{"compound": "SSb4Te2", "space_group": "R-3m", "method": "r2SCAN+rVV10", "Sb 5s partial density of states at the Fermi level per eV per Sb atom": 0.001, "Sb 5p partial density of states at the Fermi level per eV per Sb atom": 0.009, "Te 5s partial density of states at the Fermi level per eV per Te atom": 0.002, "Te 5p partial density of states at the Fermi level per eV per Te atom": 0.006, "S 3p partial density of states at the Fermi level per eV per S atom": 0.001}
{"compound": "ScIrCuSi2", "space_group": "I-4m2", "method": "r2SCAN", "size of the Cu NMR quadrupolar coupling CQ [MHz]": 17.9, "highest Cu NQR frequency [MHz]": 8.95, "silicon electric field gradient (Vzz) [×10²¹ V/m²]": 1.48}
{"compound": "MoTe2 on arsenene", "method": "r2SCAN+rVV10", "interface binding energy [meV Å⁻²]": 13.96, "interlayer spacing [Å]": 3.798, "interfacial dipole [eV]": -0.051}
{"compound": "Co3V", "space_group": "Pm-3m", "system": "Co-site Nb (Nb_Co), 8.33% Nb", "method": "PBEsol", "lattice constant a [Å]": 3.529, "mean dopant–neighbour distance over the 12 closest atoms [Å]": 2.576, "relative change in volume per atom [%]": 5.554}
{"compound": "Al12Be2Na2Ni7O36Sc", "space_group": "Pm", "method": "r2SCAN", "decomposition energy (negative if stable) [meV per atom]": 42}
{"compound": "AsGeHgP", "space_group": "I212121", "method": "PBEsol", "lowest q = 0 optical phonon frequency ν_opt (minus sign if imaginary) [cm-1]": 29.42, "average lattice thermal conductivity at room temperature [W/(m K)]": 2.272, "mean phonon thermal conductivity κph at room temperature, excluding phonon-isotope scattering [W/(m K)]": 2.285}
{"compound": "L12 AgPt3", "space_group": "Pm-3m", "system": "-1% uniaxial strain along [110]", "method": "PBEsol", "⟨vF⟩ [10⁵ m/s]": 4.331, "E(ε) − E(0) [meV per atom]": 0.946, "σ (uniaxial, tension positive) [GPa]": -2.055}
{"compound": "ZrCo2P2", "space_group": "P-3m1", "system": "at 3 GPa", "method": "HSE06", "lowest q = 0 optical phonon frequency ν_opt (minus sign if imaginary) [cm-1]": 186.6}
{"compound": "AuLaO2", "space_group": "R-3m", "system": "+1.5% biaxial strain in the (0001) plane", "method": "HSE06", "remark": "without LO-TO splitting", "ω_max(Γ) [cm-1]": 638}
{"compound": "Ag2AlGeTe4", "space_group": "Pmn21", "method": "r2SCAN+rVV10", "G-modulus [GPa]": 12.1, "tensile modulus [GPa]": 33.3, "ν": 0.37, "theoretical density [g cm⁻³]": 5.52, "bulk modulus [GPa]": 43.6, "universal anisotropy index A^U": 0.23}
{"compound": "Br4Cl2Cs2Sn", "space_group": "C2/m", "method": "HSE06", "computed bandgap energy [eV]": 2.77}
{"compound": "Be2InN5Si2", "space_group": "C2", "method": "r2SCAN", "formation energy from the elements [eV atom⁻¹]": -1.03}
{"compound": "FeN2(010) surface", "space_group": "Pnnm", "system": "4.6 Å film", "method": "r2SCAN+SOC", "E_surf [J/m²]": 0.74}
{"compound": "Al3CrFeMnSi3", "space_group": "C2/m", "method": "r2SCAN", "magnetic moment [μ_B/atom]": 0.00}
{"compound": "Bi2F8Hg", "space_group": "C2/m", "method": "PBEsol", "average high-frequency dielectric constant": 3.420, "polarization-averaged long-wavelength refractive index": 1.849}
{"compound": "Ag10O13Si4", "space_group": "P-1", "system": "H interstitial (H_i), in equilibrium with the phases into which the crystal would decompose", "method": "r2SCAN with HSE06 band edges", "defect formation energy at the valence band maximum (q = +1) [eV]": -0.13, "defect formation energy at the valence band maximum (q = 0) [eV]": 1.45, "defect formation energy at the valence band maximum (q = -1) [eV]": 3.50}
{"compound": "Al2InP2Sb", "space_group": "Imm2", "method": "LDA", "V/N [A^3/atom]": 24.0}
{"compound": "BiCsNa2", "space_group": "Pmmn", "method": "HSE12s", "computed minimum direct band gap [eV]": 0.461}
{"compound": "Co6FeMo", "space_group": "P4/mmm", "method": "r2SCAN", "Mo 4d partial density of states at the Fermi level per eV per Mo atom": 0.78, "Fe 3d partial density of states at the Fermi level per eV per Fe atom": 0.25, "Co 3d partial density of states at the Fermi level per eV per Co atom": 1.01}
{"compound": "Ir2NbV", "space_group": "P4/mmm", "method": "r2SCAN", "V/N [A^3/atom]": 14.9}
{"compound": "Sr4AgAu", "space_group": "P4/mmm", "method": "r2SCAN", "magnetic moment [μ_B/atom]": 0.02}
{"compound": "Sr2GeO4", "space_group": "I4/mmm", "method": "LDA", "remark": "doubtful: it includes the strain energy of another functional's geometry", "formation energy from the elements [eV atom⁻¹]": -2.87}
{"compound": "Zr3O3N2", "space_group": "Cm", "system": "O vacancy, site 2a at 0.9 0 0.55", "method": "r2SCAN with HSE06 band edges", "remark": "further charges may be stable", "E_ZPL (hole capture, initial charge +1) [eV]": 2.19}
{"compound": "Cl11Np2Rb", "space_group": "Ibam", "method": "r2SCAN+U", "rubidium electric field gradient (Vzz) [×10²¹ V/m²]": 1.08, "asymmetry parameter of the electric field gradient at Rb": 0.61, "size of the Rb NMR quadrupolar coupling CQ [MHz]": 3.48, "highest Rb NQR frequency [MHz]": 1.84}
{"compound": "FeGeH6O6", "space_group": "P1", "method": "revTPSS", "magnetic moment [μ_B/atom]": 0.00}
{"compound": "K2O6RuSc", "space_group": "Fm-3m", "system": "Sc-site Lu (LuSc), 1 in 4", "method": "PBEsol", "DOS within ~0.4 eV of EF [states/eV per atom]": 0.392}
{"compound": "Ca4Bi1.467P0.533O", "space_group": "I4/mmm", "system": "random alloy", "method": "HSE06", "energy gap Eg from the VBM to the CB valley at k ≈ (0, 0, 0.48) [eV]": 1.72}
{"compound": "Al2CoY6", "space_group": "Imm2", "method": "r2SCAN", "μ_Al [Bohr magnetons]": -0.08}
{"compound": "C17H14O3", "space_group": "Cmc21", "method": "r2SCAN+rVV10", "bulk elastic modulus [GPa]": 12}
{"compound": "Ga2GeN4Zn(100) surface", "space_group": "Pmn21", "method": "r2SCAN", "E_surf [J/m²]": 1.93}
{"compound": "Nb2Pd3Se8", "space_group": "Pbam", "system": "vacant Se site (VSe), site 4h at 0.07 0.38 0.5, in the growth that favours it most", "method": "r2SCAN with HSE06 band edges", "defect formation energy at the valence band maximum (q = +2) [eV]": 1.46, "defect formation energy at the valence band maximum (q = +1) [eV]": 1.01, "defect formation energy at the valence band maximum (q = 0) [eV]": 1.33, "defect formation energy at the valence band maximum (q = -1) [eV]": 2.51, "defect formation energy at the valence band maximum (q = -2) [eV]": 3.85}
{"compound": "CaScCr2O8", "space_group": "I-4m2", "method": "r2SCAN+U", "mean atoms-in-molecules (AIM) charge on Ca [e]": 1.63, "mean atoms-in-molecules (AIM) charge on Sc [e]": 2.18, "mean atoms-in-molecules (AIM) charge on Cr [e]": 2.16, "mean atoms-in-molecules (AIM) charge on O [e]": -1.02}